First-principles data

Ba2PbSnSe3S [Pm], on the lattice of Ba2CaSnSe3S by r²SCAN → lowest zone-center optical phonon frequency (negative if imaginary) 28.93 1/cm
In6SnBr8 [No. 148], Co atom occupying a Sn lattice site by r²SCAN+rVV10, against HSE06's band edges → donor ionization energy 2.05 eV, acceptor ionization energy 1.47 eV, depth ΔE of the deepest defect level from the closer of E_c and E_v 1.32 eV
MgAu4Bi5 [No. 12] by r²SCAN+rVV10 → lightness in the CIE L*a*b* color space 84, color coordinate a* 1, CIELAB yellow-blue coordinate b* 1, CIE 1976 a,b chroma 1
Pd2N2F3 [No. 12] by r²SCAN+rVV10 → effective mass of electrons 1.20 m_0
Zr4HfRu [P4/mmm] by r²SCAN → ρ_0λ along c 32.57 10⁻¹⁶ Ω m²
bismuth(0001) on top of aluminum fluoride (11−20) by r²SCAN+rVV10 with HSE06 band edges → Schottky barrier Φ_n 1.71 eV
HfMoP [No. 189], with the lattice vectors of HfTiP by PBEsol+DMFT → max. long-lived d moment (PM state) 0.108 Bohr magnetons, largest unscreened (instantaneous) d-shell local moment 1.714 Bohr magnetons, quasiparticle mass renormalisation 1.092
Na2CaOsCl8 [No. 10] by r²SCAN+rVV10 → spacing between the uppermost valence band and the next one of like spin 0.45 eV
Al7P4Sb3 [No. 146] by BEEF-vdW → effective mass of electrons 0.34 m_0
Cmcm TiSi2(001) on F-43m InSb(110) by r²SCAN+rVV10 (remark: this method failed a lab check: work of separation) → interface separation energy 1.11 J m⁻²
ZrZnCu [No. 187] by AM05+SOC → ΔE_f -0.23 eV/atom
RbCuAuCl6 [No. 1] by r²SCAN+rVV10 → magnitude of m_s(Cu) with SOC 0.56 Bohr magnetons, net spin moment with SOC 1.00 μB per formula unit
In2GeTe [No. 122], biaxially strained by -0.8% in the (001) plane by PBEsol → atomic volume 32.0 A^3/atom
Zr4NbRh3 [P4/mmm] by r²SCAN → Drude plasma energy ħΩ_p 4.19 eV, RMS Fermi velocity 4.00 ×10⁵ m/s, product of electrical resistivity ρ and carrier mean free path λ 12.0 ×10⁻¹⁶ Ω m², lowest Drude plasma frequency 2.49 eV, highest plasma frequency ω_p in any direction 4.81 eV, ρλ product along the best axis 9.18 ×10⁻¹⁶ Ω m²
(C6H10N2)Br2 [No. 2] by r²SCAN+rVV10 → magnitude of the Br quadrupole coupling constant 40.4 MHz, highest zero-field quadrupole resonance frequency of the Br nuclei 23.1 MHz
CsKRhF6 [No. 149] by r²SCAN → Θ_CW -0.94 K
distrontium cuprate (Sr2CuO3) [No. 71], +2% [001] uniaxial strain by r²SCAN+rVV10 → density of electronic states g(E) within roughly 0.2 eV on either side of the Fermi level 0.119 states/eV per atom, E(ε) − E(0) 3.239 meV/atom, uniaxial tensile stress (negative in compression) 3.500 GPa
Sc5HfN6 [C2/m] by r²SCAN → ΔE_f -2.20 eV/atom
LiCd2AlTe4 [No. 82] by r²SCAN+rVV10 → valence-band hole effective mass within the ab plane 0.70 m_0, m*_h,∥c 0.71 m_0
V4WRu5 [No. 123] by r²SCAN → unscreened free-carrier plasma energy ħω_p 4.57 eV, lowest principal unscreened plasma frequency 2.95 eV, lowest volume plasmon energy E_p 10.68 eV, solar absorptance at zero transmittance 36 %, VLT (10 nm film) 11 %, width of the hyperbolic frequency range 0.00 eV
Cs2Pt3NpS6 [Fmmm] by r²SCAN+rVV10 → Np 5f-band center vs. VBM (occupied states) -0.61 eV, occupation n_3p per S atom 4.6, S 3p-band center vs. VBM (occupied states) -2.90 eV
rhombohedral RbSmSe2(0001)/trigonal zirconium disulfide (0001) interface by r²SCAN+rVV10 → interface separation energy 0.40 J m⁻², closest atomic contact across the interface 3.23 Å, interfacial dipole shift -3.60 eV
RhIr [No. 166] by r²SCAN → ΔE_f -0.03 eV/atom
Pd2Cu2Ag7 [No. 12] by r²SCAN → atomic volume 16.3 A^3/atom